According to HSE06 with spin-orbit coupling, NaHgSb (space group F-43m) has a Weyl node separation (nodes closest to E_F, HSE06) of 0.00 Å⁻¹ and a log₁₀(n_e/cm⁻³) at 300 K from HSE06 of 19.7.